When Y<sub>2</sub>CeTl<sub>3</sub>S<sub>6</sub> (#12) is calculated with r2SCAN+rVV10 shifted to the HSE06 gap, the calculated optical absorption onset relative to E<sub>g</sub> is 0.51 eV, the lowest photon energy with direct absorption coefficient α<sub>dir</sub> ≥ 10 μm⁻¹ is 4.97 eV, the absorption coefficient at 589 nm from direct transitions is 0.00 per μm and the ideal solar cell efficiency for a 0.5 μm thick absorber with direct absorption only is 3.9 %. We ran r2SCAN+rVV10 shifted to the HSE06 gap on NaK<sub>5</sub>O<sub>2</sub>Se (#123) and found that its calculated optical absorption onset relative to E<sub>g</sub> is 0.06 eV, its lowest photon energy with direct absorption coefficient α<sub>dir</sub> ≥ 10 μm⁻¹ is 2.71 eV, its absorption coefficient at 589 nm from direct transitions is 2.5 per μm and its ideal solar cell efficiency for a 0.5 μm thick absorber with direct absorption only is 21.2 %. When UPbCa<sub>2</sub>S<sub>6</sub> (#146) is calculated with r2SCAN+rVV10 shifted to the HSE06 gap, the calculated optical absorption onset relative to E<sub>g</sub> is 0.31 eV, the lowest photon energy with direct absorption coefficient α<sub>dir</sub> ≥ 10 μm⁻¹ is 2.19 eV, the absorption coefficient at 589 nm from direct transitions is 7.9 per μm and the ideal solar cell efficiency for a 0.5 μm thick absorber with direct absorption only is 21.9 %. We ran r2SCAN shifted to the HSE06 gap on KSrOsO4 (I4mm) and found that its calculated optical absorption onset relative to E<sub>g</sub> is 0.54 eV, its lowest photon energy with direct absorption coefficient α<sub>dir</sub> ≥ 10 μm⁻¹ is 2.75 eV, its absorption coefficient at 589 nm from direct transitions is 0.00 per μm and its ideal solar cell efficiency for a 0.5 μm thick absorber with direct absorption only is 8.4 %. When Sr6N2Te3 (R-3c) is calculated with r2SCAN+rVV10 shifted to the HSE06 gap, the calculated optical absorption onset relative to E<sub>g</sub> is 0.37 eV, the lowest photon energy with direct absorption coefficient α<sub>dir</sub> ≥ 10 μm⁻¹ is 3.15 eV, the absorption coefficient at 589 nm from direct transitions is 0.00 per μm and the ideal solar cell efficiency for a 0.5 μm thick absorber with direct absorption only is 6.6 %. We ran r2SCAN+rVV10 shifted to the HSE06 gap on ScSeAt (#59) and found that its calculated optical absorption onset relative to E<sub>g</sub> is 0.33 eV, its lowest photon energy with direct absorption coefficient α<sub>dir</sub> ≥ 10 μm⁻¹ is 2.74 eV, its absorption coefficient at 589 nm from direct transitions is 0.0075 per μm and its ideal solar cell efficiency for a 0.5 μm thick absorber with direct absorption only is 14.4 %. We ran r2SCAN shifted to the HSE06 gap on TiLi<sub>5</sub>P<sub>3</sub> (#15) and found that its calculated optical absorption onset relative to E<sub>g</sub> is 0.27 eV, its lowest photon energy with direct absorption coefficient α<sub>dir</sub> ≥ 10 μm⁻¹ is 1.97 eV, its absorption coefficient at 589 nm from direct transitions is 15 per μm and its ideal solar cell efficiency for a 0.5 μm thick absorber with direct absorption only is 24.3 %. When SnTlCsSe<sub>2</sub> (#12) is calculated with r2SCAN+rVV10 shifted to the HSE06 gap, the calculated optical absorption onset relative to E<sub>g</sub> is 0.37 eV, the lowest photon energy with direct absorption coefficient α<sub>dir</sub> ≥ 10 μm⁻¹ is 2.91 eV, the absorption coefficient at 589 nm from direct transitions is 3.2 per μm and the ideal solar cell efficiency for a 0.5 μm thick absorber with direct absorption only is 21.9 %. When NiS<sub>2</sub> (#166) is calculated with r2SCAN+rVV10 shifted to the HSE06 gap, the calculated optical absorption onset relative to E<sub>g</sub> is 0.50 eV, the lowest photon energy with direct absorption coefficient α<sub>dir</sub> ≥ 10 μm⁻¹ is 1.14 eV, the absorption coefficient at 589 nm from direct transitions is 64 per μm and the ideal solar cell efficiency for a 0.5 μm thick absorber with direct absorption only is 11.6 %. We ran r2SCAN+rVV10 shifted to the HSE06 gap on AuSr<sub>8</sub>P<sub>5</sub> (#82) and found that its calculated optical absorption onset relative to E<sub>g</sub> is 0.15 eV, its lowest photon energy with direct absorption coefficient α<sub>dir</sub> ≥ 10 μm⁻¹ is 1.79 eV, its absorption coefficient at 589 nm from direct transitions is 14 per μm and its ideal solar cell efficiency for a 0.5 μm thick absorber with direct absorption only is 24.9 %. When LuNaPo<sub>2</sub> (#166) is calculated with r2SCAN shifted to the HSE06 gap with spin–orbit coupling, the calculated optical absorption onset relative to E<sub>g</sub> is 0.60 eV, the lowest photon energy with direct absorption coefficient α<sub>dir</sub> ≥ 10 μm⁻¹ is 1.80 eV, the absorption coefficient at 589 nm from direct transitions is 28 per μm and the ideal solar cell efficiency for a 0.5 μm thick absorber with direct absorption only is 15.5 %. We ran r2SCAN shifted to the HSE06 gap with spin–orbit coupling on Al<sub>3</sub>Bi<sub>5</sub>Cl<sub>12</sub> (#167) and found that its calculated optical absorption onset relative to E<sub>g</sub> is 0.01 eV, its lowest photon energy with direct absorption coefficient α<sub>dir</sub> ≥ 10 μm⁻¹ is 2.91 eV, its absorption coefficient at 589 nm from direct transitions is 8.5 per μm and its ideal solar cell efficiency for a 0.5 μm thick absorber with direct absorption only is 13.4 %.